DFT results

## orthorhombic HfZrMn₂Fe₂P₄ in No. 21
r2SCAN+rVV10 results
unit-cell volume: 253.7 Å³
number of formula units Z: 2

## trigonal Sn₄GeS₄Se₆ in No. 156
PET-OMat-S+D3(BJ) (machine-learned potential) results
unit cell volume: 355.3 Å³
number of atoms in the cell: 15

## rhombohedral Y₄ZnTe₃ in No. 166
r2SCAN+rVV10 results
unit cell volume (hexagonal axes, 24 atoms): 671.8 Å³

## CuPt-ordered Ga₂PAs in No. 160
PET-OMat-S+D3(BJ) (machine-learned potential) results
unit cell volume (hexagonal axes): 258.3 Å³
number of formula units Z: 3
volume per atom: 21.52 Å³